At the TPSSh level, AlBAs2 (No. 115) (uniaxially strained by +1.6% along [001], zero transverse strain) shows a calculated minimum vertical band gap of 1.394 eV.

According to HSE06 hybrid DFT, MoAl2 (No. 65) has an E_f of -0.2 eV/atom.

According to rev-vdW-DF2, Sn2VSe4Te2 (P3m1) has an E_f of -0.2 eV/atom.

According to r2SCAN+rVV10, Rh(111) on Al2O3(01−12) (corundum structure) has an equilibrium interface separation d_eq of 2.06 Å.

At the r2SCAN with HSE06 band edges level, the point defect Be_Ge in BeGeN2 (No. 33) (remark: further charges may be stable) shows a (-/2-) defect level above the top of the valence band of 1.57 eV and a (-/2-) defect level below the bottom of the conduction band of 3.46 eV.

According to r2SCAN meta-GGA, RbKHfTaON3 (Pbca) has an E_f of -1.6 eV/atom.

At the r2SCAN meta-GGA level, Y4MnGa12 (Im-3m) (remark: metallic, and in good metals electrons carry most of the heat) shows a bulk-to-shear modulus ratio of 1.50, a longitudinal sound velocity v_L of 4.82 km/s, a S-wave velocity V_S of 2.87 km/s, an average sound velocity of 3.18 km/s, a Debye temperature T_D of 357 K and a minimum lattice thermal conductivity κ_min of 0.84 W/(m K).

At the r2SCAN meta-GGA level, YMgPdAu (F-43m) shows an elastic stiffness constant C11 of 125 GPa, an elastic stiffness constant C12 of 77.8 GPa and an elastic stiffness constant C44 of 12.5 GPa.